Computed values

| formula | space group | functional | result |
|---|---|---|---|
| orthorhombic ScAgBaSeS<sub>2</sub> | Cmcm, #63 | DFT (r2SCAN) | mean atoms-in-molecules (AIM) charge on Ag 0.19 e; mean atoms-in-molecules (AIM) charge on Ba 1.48 e; mean atoms-in-molecules (AIM) charge on Sc 1.87 e; mean atoms-in-molecules (AIM) charge on Se -1.09 e; mean atoms-in-molecules (AIM) charge on S -1.23 e |
| trigonal IrRhInO<sub>6</sub> | P-31c, #163 | DFT (r2SCAN) | mean atoms-in-molecules (AIM) charge on In 2.04 e; mean atoms-in-molecules (AIM) charge on Rh 1.61 e; mean atoms-in-molecules (AIM) charge on Ir 2.11 e; mean atoms-in-molecules (AIM) charge on O -0.96 e |
| TaAs | I41md | DFT (r2SCAN) | mean atoms-in-molecules (AIM) charge on Ta 1.21 e; mean atoms-in-molecules (AIM) charge on As -1.21 e |
| orthorhombic Ga<sub>3</sub>Ta | Imm2, #44 | DFT (r2SCAN) | mean atoms-in-molecules (AIM) charge on Ta 0.68 e; mean atoms-in-molecules (AIM) charge on Ga -0.23 e |
| tetragonal RuCr<sub>4</sub>Ta<sub>5</sub> | P4/mmm, #123 | DFT (r2SCAN) | mean atoms-in-molecules (AIM) charge on Ta 0.49 e; mean atoms-in-molecules (AIM) charge on Cr -0.29 e; mean atoms-in-molecules (AIM) charge on Ru -1.28 e |
| rhombohedral Pt<sub>6</sub>Ba<sub>2</sub>SiAs | R-3m, #166 | DFT (r2SCAN) | mean atoms-in-molecules (AIM) charge on Ba 1.38 e; mean atoms-in-molecules (AIM) charge on Pt -0.70 e; mean atoms-in-molecules (AIM) charge on Si 1.39 e; mean atoms-in-molecules (AIM) charge on As 0.06 e |
| hexagonal KCo(HCO<sub>2</sub>)<sub>3</sub> | P6<sub>3</sub>22, #182 | r2SCAN+U | mean atoms-in-molecules (AIM) charge on K 0.90 e; mean atoms-in-molecules (AIM) charge on Co 1.47 e; mean atoms-in-molecules (AIM) charge on H 0.09 e; mean atoms-in-molecules (AIM) charge on C 1.69 e; mean atoms-in-molecules (AIM) charge on O -1.29 e |
| monoclinic Bi<sub>2</sub>PtNiSc<sub>2</sub> | Pm, #6 | DFT (r2SCAN) | mean atoms-in-molecules (AIM) charge on Sc 1.58 e; mean atoms-in-molecules (AIM) charge on Ni -0.85 e; mean atoms-in-molecules (AIM) charge on Pt -1.58 e; mean atoms-in-molecules (AIM) charge on Bi -0.36 e |
| orthorhombic Al<sub>2</sub>Y<sub>3</sub>Ca | Pmma, #51 | DFT (r2SCAN) | mean atoms-in-molecules (AIM) charge on Ca 1.18 e; mean atoms-in-molecules (AIM) charge on Y 1.21 e; mean atoms-in-molecules (AIM) charge on Al -2.40 e |
| La6Sn2Si | Amm2 | DFT (r2SCAN) | mean atoms-in-molecules (AIM) charge on La 0.95 e; mean atoms-in-molecules (AIM) charge on Sn -1.87 e; mean atoms-in-molecules (AIM) charge on Si -1.98 e |
| tetragonal CuSrAs | I4<sub>1</sub>md, #109 | DFT (r2SCAN) | mean atoms-in-molecules (AIM) charge on Sr 1.41 e; mean atoms-in-molecules (AIM) charge on Cu -0.14 e; mean atoms-in-molecules (AIM) charge on As -1.28 e |
| CsIn2NpI6 | R3 | r2SCAN+U | mean atoms-in-molecules (AIM) charge on Cs 0.85 e; mean atoms-in-molecules (AIM) charge on In 0.66 e; mean atoms-in-molecules (AIM) charge on Np 1.85 e; mean atoms-in-molecules (AIM) charge on I -0.67 e |
| orthorhombic AgCuCa<sub>2</sub> | Amm2, #38 | DFT (r2SCAN) | mean atoms-in-molecules (AIM) charge on Ca 1.33 e; mean atoms-in-molecules (AIM) charge on Cu -1.22 e; mean atoms-in-molecules (AIM) charge on Ag -1.43 e |
| triclinic C<sub>16</sub>H<sub>22</sub>Br<sub>6</sub>F<sub>2</sub>N<sub>2</sub>Sn | P-1, #2 | r2SCAN+rVV10 | mean atoms-in-molecules (AIM) charge on N -1.08 e; mean atoms-in-molecules (AIM) charge on H 0.15 e; mean atoms-in-molecules (AIM) charge on Sn 1.80 e; mean atoms-in-molecules (AIM) charge on C 0.11 e; mean atoms-in-molecules (AIM) charge on Br -0.56 e; mean atoms-in-molecules (AIM) charge on F -0.70 e |
| orthorhombic Sr<sub>3</sub>Ge<sub>2</sub>Si<sub>2</sub> | Immm, #71 | DFT (r2SCAN) | mean atoms-in-molecules (AIM) charge on Sr 1.30 e; mean atoms-in-molecules (AIM) charge on Ge -1.23 e; mean atoms-in-molecules (AIM) charge on Si -0.72 e |
| Sr2Ir | Fm-3m | DFT (r2SCAN) | mean atoms-in-molecules (AIM) charge on Sr 1.18 e; mean atoms-in-molecules (AIM) charge on Ir -2.36 e |